Simulation summary

When Ni2 Sc2 Tl1 (P4/mbm) is calculated with r2SCAN, with independent particles, the film's extinction coefficient k at 365 nm is 2.71 and the film's refractive index n at 365 nm is 2.29.